r²SCAN gives TiCuAuZn [F-43m] (remark: metallic, and in good metals electrons carry most of the heat) a Pugh ratio (K/G) of 5.29, a longitudinal wave speed c_L of 4.19 km s⁻¹, a transverse wave speed c_T of 1.63 km s⁻¹, a mean sound speed of 1.85 km s⁻¹, a Debye temperature of 225 K and a κ_min of 0.69 W/m-K.
r²SCAN gives zirconium nitride (Zr4N3) [C2/m] (remark: metallic, and in good metals electrons carry most of the heat) a Pugh ratio (K/G) of 1.70, a longitudinal wave speed c_L of 7.35 km s⁻¹, a transverse wave speed c_T of 4.22 km s⁻¹, a mean sound speed of 4.69 km s⁻¹, a Debye temperature of 581 K and a κ_min of 1.5 W/m-K.
r²SCAN predicts that Rh4In3Al [P4/mmm] (remark: metallic, and in good metals electrons carry most of the heat) has a Pugh ratio (K/G) of 2.35, a longitudinal wave speed c_L of 5.22 km s⁻¹, a transverse wave speed c_T of 2.72 km s⁻¹, a mean sound speed of 3.04 km s⁻¹, a Debye temperature of 362 K and a κ_min of 0.95 W/m-K.
r²SCAN predicts that the Pr-Au-Sn compound PrAuSn [P63/mmc] (remark: metallic, and in good metals electrons carry most of the heat) has a Pugh ratio (K/G) of 2.19, a longitudinal wave speed c_L of 3.60 km s⁻¹, a transverse wave speed c_T of 1.92 km s⁻¹, a mean sound speed of 2.14 km s⁻¹, a Debye temperature of 215 K and a κ_min of 0.47 W/m-K.
r²SCAN gives zirconium copper sulfide (Zr4Cu2S) [C2/m] (remark: metallic, and in good metals electrons carry most of the heat) a Pugh ratio (K/G) of 2.51, a longitudinal wave speed c_L of 5.38 km s⁻¹, a transverse wave speed c_T of 2.75 km s⁻¹, a mean sound speed of 3.08 km s⁻¹, a Debye temperature of 344 K and a κ_min of 0.85 W/m-K.
r²SCAN gives EuHP4O12 [P-1] a Pugh ratio (K/G) of 1.07, a longitudinal wave speed c_L of 4.70 km s⁻¹, a transverse wave speed c_T of 3.04 km s⁻¹, a mean sound speed of 3.33 km s⁻¹, a Debye temperature of 424 K and a κ_min of 1.1 W/m-K.
r²SCAN+rVV10 gives magnesium tungsten oxide (MgWO4) [C2/c] a Pugh ratio (K/G) of 1.37, a longitudinal wave speed c_L of 4.49 km s⁻¹, a transverse wave speed c_T of 2.73 km s⁻¹, a mean sound speed of 3.02 km s⁻¹, a Debye temperature of 396 K and a κ_min of 1.1 W/m-K.
r²SCAN gives NaGe6As6 [C2/m] (remark: metallic, and in good metals electrons carry most of the heat) a Pugh ratio (K/G) of 1.91, a longitudinal wave speed c_L of 3.15 km s⁻¹, a transverse wave speed c_T of 1.75 km s⁻¹, a mean sound speed of 1.95 km s⁻¹, a Debye temperature of 201 K and a κ_min of 0.44 W/m-K.
r²SCAN+rVV10 predicts that mercury tantalum sulfide (HgTaS2) [R-3m] (remark: metallic, and in good metals electrons carry most of the heat) has a Pugh ratio (K/G) of 1.83, a longitudinal wave speed c_L of 2.76 km s⁻¹, a transverse wave speed c_T of 1.55 km s⁻¹, a mean sound speed of 1.73 km s⁻¹, a Debye temperature of 185 K and a κ_min of 0.42 W/m-K.
r²SCAN gives IrZnGa4 [I4/mcm] (remark: metallic, and in good metals electrons carry most of the heat) a Pugh ratio (K/G) of 4.23, a longitudinal wave speed c_L of 3.95 km s⁻¹, a transverse wave speed c_T of 1.67 km s⁻¹, a mean sound speed of 1.89 km s⁻¹, a Debye temperature of 222 K and a κ_min of 0.63 W/m-K.
r²SCAN gives Zr8Ir [I4/mmm] (remark: metallic, and in good metals electrons carry most of the heat) a Pugh ratio (K/G) of 5.47, a longitudinal wave speed c_L of 4.05 km s⁻¹, a transverse wave speed c_T of 1.55 km s⁻¹, a mean sound speed of 1.76 km s⁻¹, a Debye temperature of 188 K and a κ_min of 0.51 W/m-K.
r²SCAN gives K3Nb(O2)4 [I-42m] a Pugh ratio (K/G) of 2.06, a longitudinal wave speed c_L of 4.49 km s⁻¹, a transverse wave speed c_T of 2.44 km s⁻¹, a mean sound speed of 2.72 km s⁻¹, a Debye temperature of 328 K and a κ_min of 0.86 W/m-K.
r²SCAN gives BaC2O4 [P-1] a Pugh ratio (K/G) of 2.59, a longitudinal wave speed c_L of 3.90 km s⁻¹, a transverse wave speed c_T of 1.97 km s⁻¹, a mean sound speed of 2.20 km s⁻¹, a Debye temperature of 270 K and a κ_min of 0.74 W/m-K.
r²SCAN predicts that Zr2TiNi2Pd2As4 [Pm] (remark: metallic, and in good metals electrons carry most of the heat) has a Pugh ratio (K/G) of 2.15, a longitudinal wave speed c_L of 5.39 km s⁻¹, a transverse wave speed c_T of 2.89 km s⁻¹, a mean sound speed of 3.22 km s⁻¹, a Debye temperature of 376 K and a κ_min of 0.95 W/m-K.
r²SCAN predicts that barium rhodium molybdenum oxide (Ba3Rh2MoO9) [P63/mmc] has a Pugh ratio (K/G) of 2.31, a longitudinal wave speed c_L of 5.69 km s⁻¹, a transverse wave speed c_T of 2.98 km s⁻¹, a mean sound speed of 3.33 km s⁻¹, a Debye temperature of 417 K and a κ_min of 1.1 W/m-K.
r²SCAN predicts that thallium tantalum sulfide (TlTaS3) [Pnma] has a Pugh ratio (K/G) of 1.97, a longitudinal wave speed c_L of 2.91 km s⁻¹, a transverse wave speed c_T of 1.60 km s⁻¹, a mean sound speed of 1.79 km s⁻¹, a Debye temperature of 185 K and a κ_min of 0.41 W/m-K.
r²SCAN+rVV10 gives cubic Rb2Se a Pugh ratio (K/G) of 2.51, a longitudinal wave speed c_L of 2.77 km s⁻¹, a transverse wave speed c_T of 1.41 km s⁻¹, a mean sound speed of 1.58 km s⁻¹, a Debye temperature of 135 K and a κ_min of 0.26 W/m-K.
r²SCAN+rVV10 gives Ba4Tb2Cd3S10 [Cmc21] a Pugh ratio (K/G) of 2.11, a longitudinal wave speed c_L of 4.09 km s⁻¹, a transverse wave speed c_T of 2.21 km s⁻¹, a mean sound speed of 2.46 km s⁻¹, a Debye temperature of 247 K and a κ_min of 0.54 W/m-K.
r²SCAN gives RuIr5 [Cmmm] (remark: metallic, and in good metals electrons carry most of the heat) a Pugh ratio (K/G) of 1.52, a longitudinal wave speed c_L of 5.79 km s⁻¹, a transverse wave speed c_T of 3.43 km s⁻¹, a mean sound speed of 3.80 km s⁻¹, a Debye temperature of 468 K and a κ_min of 1.2 W/m-K.
r²SCAN gives barium chromium nickel arsenide (BaCrNiAs2) [I-4m2] (remark: metallic, and in good metals electrons carry most of the heat) a Pugh ratio (K/G) of 1.62, a longitudinal wave speed c_L of 4.35 km s⁻¹, a transverse wave speed c_T of 2.53 km s⁻¹, a mean sound speed of 2.81 km s⁻¹, a Debye temperature of 303 K and a κ_min of 0.69 W/m-K.
r²SCAN gives LiSr2CoN2 [P42/mnm] a Pugh ratio (K/G) of 2.04, a longitudinal wave speed c_L of 5.23 km s⁻¹, a transverse wave speed c_T of 2.85 km s⁻¹, a mean sound speed of 3.17 km s⁻¹, a Debye temperature of 363 K and a κ_min of 0.90 W/m-K.
r²SCAN+rVV10 predicts that TaVCSe2 [P3m1] (remark: metallic, and in good metals electrons carry most of the heat) has a Pugh ratio (K/G) of 1.43, a longitudinal wave speed c_L of 3.98 km s⁻¹, a transverse wave speed c_T of 2.40 km s⁻¹, a mean sound speed of 2.65 km s⁻¹, a Debye temperature of 312 K and a κ_min of 0.76 W/m-K.
r²SCAN predicts that the Nb-V-Fe compound Nb2VFe3 [R-3m] (remark: metallic, and in good metals electrons carry most of the heat) has a Pugh ratio (K/G) of 2.28, a longitudinal wave speed c_L of 6.09 km s⁻¹, a transverse wave speed c_T of 3.20 km s⁻¹, a mean sound speed of 3.58 km s⁻¹, a Debye temperature of 444 K and a κ_min of 1.2 W/m-K.
r²SCAN gives strontium nickel arsenide (Sr2NiAs2) [C2/m] (remark: metallic, and in good metals electrons carry most of the heat) a Pugh ratio (K/G) of 1.65, a longitudinal wave speed c_L of 4.43 km s⁻¹, a transverse wave speed c_T of 2.57 km s⁻¹, a mean sound speed of 2.85 km s⁻¹, a Debye temperature of 292 K and a κ_min of 0.63 W/m-K.
r²SCAN+rVV10 predicts that strontium lanthanum palladium antimonide (SrLaPd2Sb2) [P-3m1] (remark: metallic, and in good metals electrons carry most of the heat) has a Pugh ratio (K/G) of 2.39, a longitudinal wave speed c_L of 3.97 km s⁻¹, a transverse wave speed c_T of 2.06 km s⁻¹, a mean sound speed of 2.30 km s⁻¹, a Debye temperature of 231 K and a κ_min of 0.51 W/m-K.
r²SCAN predicts that Sc4RhPt2Ag [R-3m] (remark: metallic, and in good metals electrons carry most of the heat) has a Pugh ratio (K/G) of 2.75, a longitudinal wave speed c_L of 4.66 km s⁻¹, a transverse wave speed c_T of 2.31 km s⁻¹, a mean sound speed of 2.59 km s⁻¹, a Debye temperature of 295 K and a κ_min of 0.75 W/m-K.
r²SCAN predicts that LiCaBO3 [Pbca] has a Pugh ratio (K/G) of 1.90, a longitudinal wave speed c_L of 7.44 km s⁻¹, a transverse wave speed c_T of 4.14 km s⁻¹, a mean sound speed of 4.61 km s⁻¹, a Debye temperature of 631 K and a κ_min of 1.8 W/m-K.
r²SCAN+U gives silver manganese fluoride (AgMnF6) [P-1] a Pugh ratio (K/G) of 1.96, a longitudinal wave speed c_L of 3.57 km s⁻¹, a transverse wave speed c_T of 1.97 km s⁻¹, a mean sound speed of 2.20 km s⁻¹, a Debye temperature of 280 K and a κ_min of 0.77 W/m-K.
r²SCAN predicts that AgCO2 [P21/c] has a Pugh ratio (K/G) of 2.40, a longitudinal wave speed c_L of 3.92 km s⁻¹, a transverse wave speed c_T of 2.03 km s⁻¹, a mean sound speed of 2.27 km s⁻¹, a Debye temperature of 294 K and a κ_min of 0.84 W/m-K.
r²SCAN predicts that LaCu2Ga2 [I4/mmm] (remark: metallic, and in good metals electrons carry most of the heat) has a Pugh ratio (K/G) of 2.40, a longitudinal wave speed c_L of 4.38 km s⁻¹, a transverse wave speed c_T of 2.27 km s⁻¹, a mean sound speed of 2.54 km s⁻¹, a Debye temperature of 287 K and a κ_min of 0.71 W/m-K.
r²SCAN gives titanium rhodium carbide (Ti3RhC) [Cmcm] (remark: metallic, and in good metals electrons carry most of the heat) a Pugh ratio (K/G) of 3.00, a longitudinal wave speed c_L of 6.56 km s⁻¹, a transverse wave speed c_T of 3.15 km s⁻¹, a mean sound speed of 3.54 km s⁻¹, a Debye temperature of 440 K and a κ_min of 1.2 W/m-K.
r²SCAN gives SmRh2B2C [I4/mmm] (remark: metallic, and in good metals electrons carry most of the heat) a Pugh ratio (K/G) of 3.44, a longitudinal wave speed c_L of 5.81 km s⁻¹, a transverse wave speed c_T of 2.66 km s⁻¹, a mean sound speed of 3.00 km s⁻¹, a Debye temperature of 385 K and a κ_min of 1.2 W/m-K.